Crystal	Symmetry	Theory	Remark	Magnetic moment per formula unit [μB]
Au₃Nd₂Sn₆	I4mm	r2SCAN meta-GGA	4f moments left out	0.00